Simulation summary

r²SCAN+rVV10 predicts that Fr6H5F (C2/m, no. 12) has an energy above hull of 1 meV/atom, a density of 5.92 g/cm³ and a formation energy with spin-orbit coupling of -0.664 eV/atom. r²SCAN+rVV10 predicts that CsIBr6 (C2/m, no. 12) has an energy above hull of 55 meV/atom, a cohesive energy of 1.92 eV/atom, a density of 3.99 g/cm³ and a formation energy with spin-orbit coupling of -0.529 eV/atom. r²SCAN+rVV10 gives Ba3PoSe2 (P-3m1, no. 164) an energy above hull of 18 meV/atom, a cohesive energy of 4.62 eV/atom, a density of 5.52 g/cm³ and a formation energy with spin-orbit coupling of -2.167 eV/atom. r²SCAN gives NaLiPbO3 (C2/m, no. 12) an energy above hull of 8 meV/atom, a cohesive energy of 3.86 eV/atom, a density of 6.57 g/cm³ and a formation energy with spin-orbit coupling of -1.492 eV/atom. r²SCAN+rVV10 gives C16H16I2O14Zn2 (C2, no. 5) an energy above hull of 155 meV/atom, a cohesive energy of 4.82 eV/atom, a density of 2.37 g/cm³ and a formation energy with spin-orbit coupling of -0.684 eV/atom. r²SCAN+U predicts that Ca2CrO4 (Pna21) has an energy above hull of 42 meV/atom and a density of 3.63 g/cm³. r²SCAN gives SrInPaO5 (C2/c) an energy above hull of 138 meV/atom, a cohesive energy of 6.11 eV/atom, a density of 6.29 g/cm³ and a formation energy with spin-orbit coupling of -3.032 eV/atom. In experiments on LaGaO3 (perovskite, Pnma), the density is 7.208 g/cm³ (from unit-cell volume). r²SCAN predicts that LaGaO3 (I4/mcm) has an energy above hull of 6 meV/atom, a cohesive energy of 6.02 eV/atom and a density of 7.26 g/cm³. r²SCAN+rVV10 predicts that Cs2ThSe3 (C2/m) has an energy above hull of 0.0 meV/atom, a cohesive energy of 4.49 eV/atom, a density of 5.43 g/cm³ and a formation energy with spin-orbit coupling of -1.822 eV/atom. r²SCAN predicts that Gd5As2O10F (P1, no. 1) has an energy above hull of 0.0 meV/atom, a cohesive energy of 6.22 eV/atom and a density of 6.86 g/cm³. r²SCAN predicts that InAl2CrSe6 (C2/c, no. 15) has an energy above hull of 78 meV/atom, a cohesive energy of 3.65 eV/atom and a density of 4.88 g/cm³. r²SCAN+rVV10 gives K3Er2YS6 (C2/m, no. 12) (remark: 4f levels left out) an energy above hull of 0.0 meV/atom and a density of 4.05 g/cm³.